Q: What does DFT-PBEsol give for rhombohedral N<sub>3</sub>OZr<sub>6</sub> [R3]?
A: The volume is 14.1 Å³/atom.

Task: estimate the DFT-r2SCAN result for tetragonal Al<sub>3</sub>GaLa<sub>2</sub>Pd<sub>4</sub> [P-4m2].
Answer: elastic constant (C11) 153 GPa, elastic constant (C12) 62.9 GPa, elastic constant (C13) 92.8 GPa, elastic constant (C33) 134 GPa, elastic constant (C44) 24.0 GPa and elastic constant (C66) 0.2 GPa

Task: estimate the r²SCAN+U result for tetragonal CuF<sub>4</sub>Tl<sub>2</sub> [I4/mmm].
Answer: field gradient Vzz (Tl) -0.46 ×10²¹ V/m², field gradient's asymmetry (Tl) 0.00, field gradient Vzz (Cu) 26.3 ×10²¹ V/m², field gradient's asymmetry (Cu) 0.00, quadrupole coupling size (Cu) 140 MHz and highest NQR line (Cu) 69.9 MHz

Q: What does PBEsol+DMFT at 600 K, paramagnetic give for Y2Nb2O7 [Fd-3m] (double counting: following, bands: pbesol, kelvin: 600)?
A: The paramagnet's gap by DMFT is 0.0 eV, the mass enhancement by DMFT is 1.50, the electronic heat capacity coefficient γ by DMFT, per formula unit is 14.5 mJ/(mol K²), the paramagnet's largest lasting local moment along one axis by DMFT is 0.35 μB and the largest instantaneous local moment along one axis by DMFT is 1.45 μB.

Q: What does DFT-r2SCAN give for antimony-121 Mössbauer spectra of orthorhombic CoSbSe [Pmn2<sub>1</sub>]?
A: The isomer shift against InSb (Sb) is -0.59 mm/s, the quadrupole coupling (Sb) is -15.77 mm/s, the field gradient Vzz (Sb) is 36.0 ×10²¹ V/m² and the field gradient's asymmetry (Sb) is 0.18.

Q: What does DFT-r2SCAN give for monoclinic K<sub>3</sub>O<sub>6</sub>SbSr<sub>2</sub> [C2/m]?
A: The mean Bader basin volume (K) is 19.4 Å³, the mean Bader basin volume (Sr) is 17.1 Å³, the mean Bader basin volume (Sb) is 9.7 Å³ and the mean Bader basin volume (O) is 16.2 Å³.

Task: estimate the DFT-r2SCAN result for tetragonal NiPd<sub>2</sub> [I4/mmm].
Answer: field gradient Vzz (Ni) 4.66 ×10²¹ V/m², field gradient's asymmetry (Ni) 0.00, quadrupole coupling size (Ni) 18.3 MHz, highest NQR line (Ni) 9.13 MHz, field gradient Vzz (Pd) 0.50 ×10²¹ V/m² and field gradient's asymmetry (Pd) 0.00

Task: estimate the DFT-HSE06 result for monoclinic CaRbS<sub>4</sub>Ta [P2<sub>1</sub>/m].
Answer: calculated band gap 3.38 eV